Simulation summary

Ge$_{3}$InZn in Cm, no. 8 by GGA-PBEsol → unit cell volume (10 atoms) 202.9 Å³
CZr$_{2}$ in P$\bar{3}$1m, no. 162 by SOGGA11 → unit cell volume 154.0 Å³, number of atoms in the cell 9
Si$_{6}$SmV$_{6}$ in Cmcm, no. 63 by GGA-PBE → unit-cell volume (Z = 4) 770.6 Å³
CMoNTi$_{2}$W in Imm2, no. 44 by SevenNet-l3i5 (machine-learned potential) → cell volume 150.3 Å³, number of formula units Z 2
AlBAs2 in P-6m2 by PBE+D3(BJ) → unit cell volume 85.24 Å³, number of formula units Z 1
half-Heusler RhScTe by HSE → unit cell volume 244.5 Å³, number of formula units Z 4, volume per atom 20.38 Å³
GaIn$_{3}$N$_{4}$ in C2/m, no. 12 by r²SCAN → volume of the conventional unit cell 190.2 Å³, number of formula units Z 2
TeZn in P$\bar{3}$m1, no. 164 by rev-vdW-DF2 → volume of the conventional unit cell (4 atoms) 114.2 Å³
MgY2HfO6 in P21/c by GGA-PBEsol → volume of the unit cell (Z = 2) 239.5 Å³
Cu$_{3}$S$_{4}$Zr in P$\bar{4}$3m, no. 215 by r²SCAN+SOC → conventional cell volume (Z = 1) 170.5 Å³, volume per atom 21.31 Å³
BaMg$_{6}$Sr$_{6}$ in Immm, no. 71 by r²SCAN → volume of the conventional unit cell (Z = 2) 1039 Å³, volume per atom 39.95 Å³
yavapaiite-type BaHfO$_{8}$P$_{2}$ by r²SCAN → unit cell volume (Z = 2) 357.6 Å³, volume per atom 14.90 Å³
PbS$_{4}$SiZn in R3m, no. 160 by PBE+D3(BJ) → cell volume V (hexagonal axes, 21 atoms) 466.1 Å³, volume per atom 22.19 Å³
CdCr$_{2}$Te$_{4}$ in Fd$\bar{3}$m, no. 227 by GGA-PBEsol → volume of the conventional unit cell (56 atoms) 1516 Å³, volume per atom 27.07 Å³
CaO$_{6}$Ru$_{2}$ in Pmn2$_{1}$, no. 31 by r²SCAN → volume of the unit cell (Z = 2) 211.3 Å³
Au$_{3}$Ni in I4/mmm, no. 139 by r²SCAN → volume of the conventional unit cell (16 atoms) 253.4 Å³
LiS$_{2}$Sb in R$\bar{3}$m, no. 166 by GGA-PBE → unit cell volume (hexagonal axes) 248.2 Å³, number of atoms in the cell 12
Mo$_{6}$Ta$_{5}$V in Immm, no. 71 by r²SCAN → unit-cell volume (24 atoms) 390.5 Å³, volume per atom 16.27 Å³
Br$_{3}$SbSr$_{3}$ in Pm$\bar{3}$m, no. 221 by GGA-PBEsol → conventional cell volume 256.5 Å³, number of formula units Z 1, volume per atom 36.65 Å³
NNp$_{2}$OS in P3m1, no. 156 by r²SCAN → volume of the conventional unit cell 87.40 Å³, number of atoms in the cell 5, volume per atom 17.48 Å³
EuRe2 in Fd-3m by r²SCAN → unit cell volume 456.2 Å³, number of atoms in the cell 24, volume per atom 19.01 Å³
Al$_{2}$GaLuSe$_{6}$ in R3m, no. 160 by MACE-MPA-0+D3(BJ) (machine-learned potential) → unit cell volume (hexagonal axes) 720.4 Å³, number of atoms in the cell 30, volume per atom 24.01 Å³
Ta2Ru2PtCo3 in C2/m by GGA-PBEsol → unit cell volume (16 atoms) 211.9 Å³, volume per atom 13.25 Å³
GdGe15Te31I in P1, no. 1 by r²SCAN+rVV10 → cell volume V 1625 Å³, number of formula units Z 1
ordered Sc$_{0.125}$Al$_{0.875}$N in P3m1, no. 156 by PET-OMAD-S (machine-learned potential) → cell volume V (16 atoms) 174.5 Å³, volume per atom 10.90 Å³
orthorhombic Cl$_{3}$CsPb in Pnma, no. 62 by r²SCAN+rVV10 → volume of the conventional unit cell (20 atoms) 691.2 Å³
La$_{2}$O$_{6}$SrZr in R3, no. 146 by optB86b-vdW → unit-cell volume (hexagonal axes, 30 atoms) 478.2 Å³
CePtSi in I4$_{1}$md, no. 109 by r²SCAN → unit cell volume 256.4 Å³, number of formula units Z 4
Si$_{2}$Ta$_{2}$Zr in P4/mbm, no. 127 by r²SCAN+SOC → volume of the unit cell (Z = 2) 164.8 Å³
N$_{12}$Nb$_{5}$Ta$_{3}$ in Pm, no. 6 by PET-OMAD-S (machine-learned potential) → volume of the unit cell 196.4 Å³, number of formula units Z 1
VRhGe in F-43m by GGA-PBEsol → volume of the unit cell (Z = 4) 188.0 Å³
AgCu$_{2}$Zn$_{2}$ in C2/m, no. 12 by r²SCAN → cell volume V (Z = 2) 135.1 Å³